{"formula": "Bi₇O₅F₁₁", "sg": "#5", "case": "n-type carriers", "xc": "r2SCAN + SOC", "Seebeck coefficient at 900 K and a carrier concentration of 1e+18 cm⁻³ [μV/K]": -743, "Seebeck coefficient at 900 K and a carrier concentration of 1e+19 cm⁻³ [μV/K]": -544, "Seebeck coefficient at 900 K and a carrier concentration of 1e+20 cm⁻³ [μV/K]": -347, "Seebeck coefficient at 900 K and a carrier concentration of 1e+21 cm⁻³ [μV/K]": -155}
{"formula": "Nb₂GaN", "sg": "#194", "xc": "PET-OMAD-S (machine-learned potential)", "remark": "without LO-TO splitting", "ω_max(Γ) [1/cm]": 552}
{"formula": "InAl3AsBi3", "sg": "Amm2", "xc": "DFT (r2SCAN)", "theoretical bandgap energy [eV]": 0.00}
{"formula": "CmIBr₂", "sg": "#12", "xc": "r2SCAN+rVV10 shifted to the HSE06 gap", "direct absorption edge (α = 1 μm⁻¹) [eV]": 4.61, "theoretical offset of the absorption onset above the band gap [eV]": 0.42, "direct absorption edge (α = 10 μm⁻¹) [eV]": 4.77, "α_dir(589 nm) [per μm]": 0.00, "ideal PCE at 0.5 μm absorber thickness (direct transitions only) [%]": 0.0}
{"formula": "Ga₂MoO₅", "sg": "#12", "xc": "DFT (r2SCAN)", "mass density [g/cm^3]": 5.52, "energy above the lowest-energy combination of other phases [meV atom⁻¹]": 55, "atomization energy per atom [eV per atom]": 5.23}
{"formula": "TaV₂Sn", "sg": "#40", "xc": "DFT (r2SCAN)", "spin contribution to the total magnetic moment with SOC [μB per formula unit]": 0.92}
{"formula": "Mg₂SiTe₄", "sg": "#82", "xc": "r2SCAN+rVV10", "formation enthalpy [eV per atom]": -0.58}
{"formula": "W₃CoB₃", "sg": "#63", "xc": "DFT (r2SCAN)", "W 5d partial density of states at the Fermi level per eV per W atom": 0.46, "Co 3d partial density of states at the Fermi level per eV per Co atom": 0.94, "B 2p partial density of states at the Fermi level per eV per B atom": 0.083}
{"formula": "Hf₃Si₂", "sg": "#127", "case": "Ga as a dilute alloying solute", "xc": "DFT (r2SCAN)", "remark": "it replaces Si", "solution enthalpy at the solid solubility limit [eV]": 0.14, "volume difference relative to the pure host [Å³ per solute atom]": 2.6}
{"formula": "AgPd₂F₅", "sg": "#12", "xc": "DFT (r2SCAN)", "highest spin moment in any atom-centred sphere [μ_B]": 1.36, "energy by which the best altermagnetic configuration is favored over the best non-altermagnetic one [meV per magnetic atom]": -8.1}
{"formula": "NiTe", "sg": "#166", "xc": "r2SCAN+rVV10", "Ni–Te nearest-neighbor distance [angstrom]": 2.47}
{"formula": "beta-AgBiSe₂", "xc": "r2SCAN + SOC", "remark": "The undoped crystal's own electrons and holes change the coefficient by 10 μV/K or more up to 10¹⁸ per cm³ at 300 K, up to 10¹⁹ at 600 K and up to 10²⁰ at 900 K, and the second set's often at heavier doping and lower temperature too. Those values hang on the gap, and on giving electrons and holes the same relaxation time. r2SCAN usually makes a gap too narrow. HSE06 gives these bands a gap of 0.38 eV", "300 K thermoelectric power (TEP) without doping [μV/K]": 111, "600 K thermoelectric power (TEP) without doping [μV/K]": 117, "900 K thermoelectric power (TEP) without doping [μV/K]": 119}
{"formula": "RbCoFeCl₆", "sg": "#5", "xc": "r2SCAN+U+rVV10", "saturation magnetization [T]": 0.38}
{"formula": "KNa₂SbO₄", "sg": "#121", "xc": "DFT (r2SCAN)", "cell volume per atom [Å³ per atom]": 16.1}
{"formula": "CsRbCa₂Bi₂", "sg": "#99", "case": "calculated at 300 K", "xc": "r2SCAN+rVV10", "50% thermal conductivity accumulation frequency [1/cm]": 31, "90% thermal conductivity accumulation frequency [1/cm]": 169}
{"formula": "GeS₂", "sg": "#43", "case": "Se at the Ge position (site 1 of 2), 1 out of 12", "xc": "hybrid DFT (HSE06)", "theoretical width of the largest electronic gap close to E_F [eV]": 2.565, "theoretical energy separation between the highest filled and lowest empty states [eV]": 2.565, "experimental value": "undoped GeS2 (amorphous): optical gap = 3.2 eV (298 K, approximate)"}
{"formula": "Mn2RhTe6", "sg": "P-31m", "xc": "r2SCAN+rVV10", "electronic density of states at the Fermi level N(E_F) [per eV per atom]": 0.25}
{"formula": "RbCeNiSe3", "sg": "Cmcm", "xc": "r2SCAN+rVV10", "E_above_hull [meV atom⁻¹]": 53, "atomization energy per atom [eV per atom]": 4.44, "mass density [g/cm^3]": 5.22}
{"formula": "TmBi₂O₄Br", "sg": "#123", "case": "n-type carriers", "xc": "hybrid DFT (HSE06)", "highest power factor normalised by the relaxation time at 300 K [×10¹⁰ W/(m K² s)]": 2.3, "highest power factor normalised by the relaxation time at 600 K [×10¹⁰ W/(m K² s)]": 6.3, "highest power factor normalised by the relaxation time at 900 K [×10¹⁰ W/(m K² s)]": 11}
{"formula": "La2NiO4", "sg": "I4/mmm", "case": "+2% biaxial strain in the (001) plane, other dimensions held", "xc": "DFT (PBEsol)", "net magnetization [μB/atom]": 0.08}
{"formula": "K5La3As2S2", "sg": "P-3m1", "xc": "r2SCAN+rVV10", "cell volume per atom [Å³ per atom]": 41.8}
{"formula": "B2 FeRh", "sg": "Pm-3m", "case": "(100) surface, ending in half a plane of Fe over Rh", "xc": "DFT (r2SCAN)", "isotropic part of the surface stress tensor (positive for tension) [N/m]": 2.8}
{"formula": "GST124(0001) (R3̄m)/bismuth telluride (0001) (R3̄m) stack", "xc": "r2SCAN+rVV10", "interfacial work of separation [J m-2]": 0.329, "shortest nearest-neighbor distance across the interface [angstrom]": 3.88}
{"formula": "TlLa₂Mo₂O₈(AsO₄)", "sg": "#15", "xc": "DFT (r2SCAN)", "formation enthalpy [eV per atom]": -2.47}